Within Boltzmann equation in r2SCAN, monoclinic C10Cs6K4Pd3Pt2 (space group Cm, monoclinic) (temperature: 300) is found to have a mean relative phonon linewidth at 300 K (BTE, r2SCAN) of 4.37 % and a relative coherence contribution to the lattice thermal conductivity at 300 K (BTE, r2SCAN) of 28.19 %.